SnGe5Si2 [P3m1] | DFT-r2SCAN | unit cell volume: 187.8 Å³ | number of atoms in the cell: 8 | volume per atom: 23.47 Å³
cesium sodium cobalt arsenide (CsNaCo4As4) [P4/mmm] | DFT-PBEsol | cell volume: 184.8 Å³ | number of formula units Z: 1
Si4Se3S [P1] | rev-vdW-DF2 | cell volume: 190.0 Å³ | number of atoms in the cell: 8
TiCu5 [F-43m] | DFT (LDA) | unit cell volume: 287.3 Å³ | number of atoms in the cell: 24
intermetallic MgNi2Ga [P4/mmm] | DFT-HSE06 | cell volume V: 51.59 Å³ | number of formula units Z: 1
sodium strontium zinc silicide (Na2Sr4Zn5Si5) [R3m] | r2SCAN+rVV10 | unit cell volume (hexagonal axes, 48 atoms): 1095 Å³
MgZnSi2O6 [Cm] | DFT-PBEsol | cell volume V: 203.8 Å³ | number of formula units Z: 2
Ta7Cu6 [R-3m] | EAM (force field) | volume of the conventional unit cell (hexagonal axes): 582.1 Å³ | number of atoms in the cell: 39
strontium manganese copper germanide (SrMnCuGe2) [I-4m2] | DFT-r2SCAN | unit-cell volume (Z = 2): 194.6 Å³
C49 HfSi2 | r2SCAN+SOC | unit cell volume: 193.9 Å³ | number of atoms in the cell: 12
MgTaRh2 [P4/mmm] | DFT-PBEsol | volume of the conventional unit cell (Z = 1): 61.40 Å³ | volume per atom: 15.35 Å³
rock-salt BP | GFN1-xTB (tight binding) | volume of the conventional unit cell: 84.40 Å³ | number of formula units Z: 4 | volume per atom: 10.55 Å³
GaN [P63/mmc] | MACE-MPA-0 (machine-learned potential) | volume of the conventional unit cell: 38.74 Å³ | number of formula units Z: 2
intermetallic Au3Al [Immm] | DFT-PBEsol | conventional cell volume: 131.7 Å³ | number of atoms in the cell: 8 | volume per atom: 16.47 Å³
Y2Na2S2TeSe [Amm2] | r2SCAN+D3(BJ) | conventional cell volume (16 atoms): 395.4 Å³
RbP3O8 [P-3] | DFT-r2SCAN | unit-cell volume: 155.6 Å³ | number of atoms in the cell: 12